Simulation summary

Q: What does r2SCAN meta-GGA give for Zr2AsTe (P63/mmc, #194)?
A: The Te 5s electron count per atom (filled states) is 1.7, the mean energy of the filled tellurium 5s states measured from the Fermi level is -12.68 eV, the Te 5p electron count per atom (filled states) is 4.4 and the mean energy of the filled tellurium 5p states measured from the Fermi level is -4.39 eV.

Task: estimate the r2SCAN meta-GGA result for Fe2Pd4Pt (Immm).
Answer: Fe 3d electron count per atom (filled states) 6.4, mean energy of the filled iron 3d states measured from the Fermi level -3.68 eV, Pd 4d electron count per atom (filled states) 9.3, mean energy of the filled palladium 4d states measured from the Fermi level -2.94 eV, Pt 5d electron count per atom (filled states) 9.0 and mean energy of the filled platinum 5d states measured from the Fermi level -3.32 eV

Q: What does r²SCAN+rVV10 give for Na3Ac2PuSe6 (C2/m)?
A: The Ac 6d electron count per atom (filled states) is 1.8, the Ac 5f electron count per atom (filled states) is 0.5, the occupied Ac 5f band centre relative to the VBM is -2.57 eV, the Pu 6d electron count per atom (filled states) is 2.0, the Pu 5f electron count per atom (filled states) is 5.3 and the occupied Pu 5f band centre relative to the VBM is -0.59 eV.

Task: estimate the r2SCAN meta-GGA result for Sc4SnSbO (Cmcm, #63).
Answer: Sb 5s electron count per atom (filled states) 1.5, mean energy of the filled antimony 5s states measured from the Fermi level -10.34 eV, Sb 5p electron count per atom (filled states) 4.0, mean energy of the filled antimony 5p states measured from the Fermi level -3.49 eV, O 2p electron count per atom (filled states) 4.9 and mean energy of the filled oxygen 2p states measured from the Fermi level -6.63 eV

Q: What does r2SCAN meta-GGA give for Ba7Cu3H17 (P31c, #159)?
A: The Ba 5p electron count per atom (filled states) is 6.0, the occupied Ba 5p band centre relative to the VBM is -12.62 eV, the Cu 3d electron count per atom (filled states) is 9.8, the occupied Cu 3d band centre relative to the VBM is -1.87 eV, the H 1s electron count per atom (filled states) is 1.6 and the occupied H 1s band centre relative to the VBM is -2.46 eV.

Task: estimate the r2SCAN meta-GGA result for Y5Fe2Au (I4/mcm, #140).
Answer: Y 4d electron count per atom (filled states) 2.1, mean energy of the filled yttrium 4d states measured from the Fermi level -1.58 eV, Fe 3d electron count per atom (filled states) 6.8, mean energy of the filled iron 3d states measured from the Fermi level -2.36 eV, Au 5d electron count per atom (filled states) 9.5 and mean energy of the filled gold 5d states measured from the Fermi level -5.00 eV

Q: What does r2SCAN meta-GGA give for Ti3Zn2Ga (Cmmm, #65)?
A: The Ga 4p electron count per atom (filled states) is 3.0 and the mean energy of the filled gallium 4p states measured from the Fermi level is -2.93 eV.

Q: What does r²SCAN+U give for cobalt borate phosphate (Co3(BO3)(PO4)) (Cm, #8)?
A: The Co 3d electron count per atom (filled states) is 7.2, the occupied Co 3d band centre relative to the VBM is -2.51 eV, the B 2p electron count per atom (filled states) is 1.0, the occupied B 2p band centre relative to the VBM is -5.24 eV, the P 3p electron count per atom (filled states) is 1.0 and the occupied P 3p band centre relative to the VBM is -5.85 eV.